IrBi3O7 (Cmcm, No. 63) was studied in DFT-r2SCAN, where its states at the Fermi level per eV per atom of its element (Bi 6s) equals 0.073, its states at the Fermi level per eV per atom of its element (Bi 6p) equals 0.038, its states at the Fermi level per eV per atom of its element (Ir 5d) equals 1.09 and its states at the Fermi level per eV per atom of its element (O 2p) equals 0.19. hexagonal tungsten mononitride (P-6m2, No. 187) was studied in DFT-r2SCAN (remark: metallic, and in good metals electrons carry most of the heat), where its bulk over shear modulus equals 2.30, its longitudinal sound speed equals 6.28 km/s, its transverse sound speed equals 3.30 km/s, its mean sound speed equals 3.69 km/s, its Debye temperature equals 506 K and its minimum lattice thermal conductivity equals 1.5 W/(m K). Within DFT-r2SCAN, SrCa4O5 (C2/m) is found to have a shear modulus of 75 GPa and a Young's modulus of 184 GPa. Within DFT-r2SCAN, the (1 1 0) surface of IrFeTiSi (F-43m, No. 216) is found to have a surface energy of 2.05 J/m2.